DFT results

Compound; Space group; Method; Main Raman peak position [1/cm]; Percent of the area under the Raman spectrum due to the strongest band; Scattering efficiency of the strongest Raman line [×10⁻⁹ per cm per sr]; Combined scattering efficiency of all Raman-active modes [×10⁻⁹ per cm per sr]; Isotropic average of the electronic dielectric tensor
Ga2PbO4; Ama2, #40; DFT (r2SCAN); 79; 27; 140; 500; 3.86
Sr3GeSe4; Pmm2, #25; r²SCAN+rVV10 and r²SCAN; 59; 38; 8100; 21000; 6.66